Task: estimate the r2SCAN, harmonic result for orthorhombic calcium hydrogen difluoride (Ca(HF2)2) (Fddd, no. 70).
Answer: lowest zone-center optical phonon frequency from r2SCAN (imaginary modes shown as negative) 56 cm⁻¹, DFT (r2SCAN) frequency of the lowest-lying period-doubling lattice mode (imaginary taken as negative) 70 cm⁻¹, phonon ω$_{min}$ (r2SCAN, negative if imaginary, else 0) 0 cm⁻¹, ω$_{max}$ (r2SCAN) 2001 cm⁻¹ and harmonic vibrational entropy at 298 K from r2SCAN 133.0 J/(mol K)